MoSnSSe₃ (#156) | r2SCAN+rVV10 (remark: without LO-TO splitting) | ω_max(Γ): 393 cm^-1
Pd₂Pt₉In (#123) | r2SCAN meta-GGA | ⟨ε2^inter⟩ (800–2500 nm): 73